First-principles data

orthorhombic CsGeBr3 (Amm2, orthorhombic) (start: r²SCAN) was studied in derived from G0W0@r2SCAN, where its computed absolute offset of the G₀W₀ energy gap Eg from 1.7 eV equals 0.20 eV.